DFT results

Formula, Symmetry, Method, DOS at E_F with SOC [per eV per atom], Atomization energy per atom with SOC [eV per atom]
tetragonal Zr4TaRu5, P4/mmm, r²SCAN, 0.44, 6.68